DFT (r2SCAN) predicts that Rb2NaVO4 (I-4) has a unit cell volume (16 atoms) of 288.6 Å³ and a volume per atom of 18.04 Å³. DFT (r2SCAN) gives Al3 Hf1 Ni1 Rh2 Ti2 (Amm2, No. 38) a cell volume (18 atoms) of 274.0 Å³ and a volume per atom of 15.22 Å³. rigid-ion Morse (force field) predicts that Ge2 O8 Si1 Zr1 (Pm, No. 6) has a unit cell volume (12 atoms) of 119.4 Å³. DFT (PBE) gives half-Heusler VRuSb a conventional cell volume of 220.4 Å³ and a number of atoms in the cell of 12. r2SCAN+rVV10 predicts that C$_{14}$H$_{16}$O$_8$S (P2$_1$, No. 4) has a unit cell volume of 724.6 Å³ and a number of formula units Z of 2. DFT (PBE) predicts that NiFe (I41/amd) has a volume of the unit cell (8 atoms) of 91.02 Å³. DFT (r2SCAN) gives Ag1 Au2 F6 Na3 (C2/m, No. 12) a conventional cell volume (24 atoms) of 358.0 Å³. PET-MAD-S 1.6 (machine-learned potential) gives Al1 As2 Ga2 In1 Sb2 (Amm2, No. 38) a conventional cell volume of 436.1 Å³ and a number of formula units Z of 2. DFT (r2SCAN) gives ZrTiO$_4$ (zirconium titanate) (P-4m2, No. 115) a unit cell volume (6 atoms) of 63.45 Å³. PET-OMAD-S (machine-learned potential) predicts that rock-salt SnAs (Fm-3m) has a cell volume (8 atoms) of 186.2 Å³. hybrid DFT (HSE06) gives Al2 C4 Ti5 V1 (P-3m1, No. 164) a conventional cell volume of 146.4 Å³ and a number of atoms in the cell of 12. r2SCAN+U predicts that Ni1 O6 Sn1 W1 (P312, No. 149) has a volume of the unit cell (9 atoms) of 102.5 Å³. PET-OMat-S (machine-learned potential) gives ScPt2Sn (P4/mmm) a cell volume (Z = 1) of 73.06 Å³ and a volume per atom of 18.27 Å³. GAM predicts that Ge1 P1 Ru2 Sr1 (I4mm, No. 107) has a cell volume (10 atoms) of 186.2 Å³. DFT (r2SCAN) gives Ag1 Pd5 (Pmmn, No. 59) a unit cell volume of 183.6 Å³, a number of formula units Z of 2 and a volume per atom of 15.30 Å³. DFT (PBE) gives Ag1 Co2 Ru1 (P3m1, No. 156) a cell volume V (Z = 1) of 53.71 Å³.